Calculated properties

Li4Au2InAl in P-4m2
functional: r²SCAN
unit-cell volume (8 atoms): 126.8 Å³